DFT results

## orthorhombic Lu$_{3}$NbO$_{7}$ (Cmcm, No. 63)
HSE06 hybrid DFT results
remark: doubtful: it includes the strain energy of another functional's geometry
formation energy: -3.40 eV/atom

## monoclinic Ti$_{3}$In$_{5}$ (P2$_{1}$/m, No. 11)
r2SCAN meta-GGA results
formation energy: -0.09 eV/atom

## orthorhombic Ga$_{2}$TiO$_{2}$ (P2$_{1}$2$_{1}$2, No. 18)
r2SCAN meta-GGA results
formation energy: -1.76 eV/atom

## RbKAuP (Ama2)
r2SCAN meta-GGA results
formation energy: -0.58 eV/atom

## hexagonal Hf$_{5}$Pb$_{3}$ (P6$_{3}$/mcm, No. 193)
r2SCAN meta-GGA results
formation energy: -0.12 eV/atom

## rhombohedral CaSn$_{2}$Se$_{4}$F$_{2}$ (R-3m, No. 166)
r2SCAN+rVV10 results
formation energy: -1.65 eV/atom

## tetragonal Ca$_{6}$SiGeO$_{2}$ (P4/mmm, No. 123)
HSE06 hybrid DFT results
formation energy: -1.55 eV/atom

## tetragonal ThNCl (P4/nmm, No. 129)
r2SCAN+rVV10 results
formation energy: -2.51 eV/atom

## rock-salt HgS
r2SCAN+D3(BJ) results
remark: doubtful
formation energy: -0.12 eV/atom
measured: HgS (α (cinnabar), P3121): formation enthalpy -58.2 kJ/mol, or -0.302 eV/atom (298 K)

## monoclinic Ta$_{2}$O$_{2}$(Se$_{2}$O$_{5}$)(SeO$_{3}$)$_{2}$ (Pc, No. 7)
r2SCANh results
formation energy: -1.60 eV/atom

## monoclinic Pu$_{2}$SnCl$_{8}$ (C2/m, No. 12)
r2SCAN+rVV10 results
formation energy: -2.10 eV/atom

## orthorhombic HfZr$_{2}$N (Cmc2$_{1}$, No. 36)
rev-vdW-DF2 results
remark: doubtful: it includes the strain energy of another functional's geometry
formation energy: -1.10 eV/atom

## lithium niobate-type MgTiO$_{3}$
HSE06 hybrid DFT results
formation energy: -3.12 eV/atom
measured: MgTiO3 (geikielite, R-3): formation enthalpy -375.8 kcal/mol

## CdZnSe2 (P-4m2)
r2SCAN+rVV10 results
formation energy: -0.76 eV/atom

## tetragonal PtCo$_{3}$Al$_{4}$ (P4/mmm, No. 123)
WC results
remark: doubtful: it includes the strain energy of another functional's geometry
formation energy: -0.69 eV/atom

## Sn2Cd3Se2Te3 (Imm2)
r2SCAN meta-GGA results
formation energy: -0.42 eV/atom

## A15 Nb$_{3}$Te
vdW-DF3-opt1 results
formation energy: -0.19 eV/atom

## tetragonal LaMg$_{2}$Cu$_{2}$ (I4/mmm, No. 139)
DFT-LDA results
formation energy: -0.11 eV/atom

## tetragonal Nb$_{5}$GaGe$_{2}$ (I4/mcm, No. 140)
r2SCAN meta-GGA results
formation energy: -0.52 eV/atom

## orthorhombic Ca$_{2}$CuO$_{3}$ (Immm, No. 71)
r2SCAN+U results
formation energy: -2.48 eV/atom

## CrB-type YSi (Cmcm)
r2SCAN meta-GGA results
formation energy: -0.90 eV/atom
measured: formation enthalpy -135 kJ/mol (298 K)

## tetragonal Li$_{2}$RaSiS$_{4}$ (I-42m, No. 121)
r2SCAN meta-GGA results
formation energy: -1.55 eV/atom

## orthorhombic V$_{2}$CuGa (Pmmm, No. 47)
r2SCAN meta-GGA results
formation energy: -0.18 eV/atom

## cubic Zr$_{3}$Pd$_{3}$Bi$_{4}$ (I-43d, No. 220)
r2SCAN meta-GGA results
formation energy: -0.49 eV/atom

## tetragonal MoCrGa (I4mm, No. 107)
r2SCAN meta-GGA results
formation energy: 0.00 eV/atom

## orthorhombic Re$_{5}$Si (Cmmm, No. 65)
HSE06 hybrid DFT results
remark: doubtful: it includes the strain energy of another functional's geometry
formation energy: 0.13 eV/atom

## CsMgTlF4 (I4mm)
vdW-DF-cx results
formation energy: -3.03 eV/atom

## orthorhombic Mg$_{8}$AuZn$_{2}$ (Immm, No. 71)
r2SCAN meta-GGA results
formation energy: -0.16 eV/atom

## orthorhombic TaNbFe (Imma, No. 74)
DFT (PBEsol) results
formation energy: -0.02 eV/atom

## rhombohedral ErBO$_{3}$ (R-3c, No. 167)
r2SCAN meta-GGA results
formation energy: -3.39 eV/atom

## trigonal Ge$_{3}$Sn$_{2}$S$_{5}$Se$_{5}$ (P3m1, No. 156)
SOGGA results
remark: doubtful: it includes the strain energy of another functional's geometry
formation energy: -0.26 eV/atom

## rhombohedral KLiSr$_{2}$Cl$_{6}$ (R3, No. 146)
r2SCAN+rVV10 results
formation energy: -2.56 eV/atom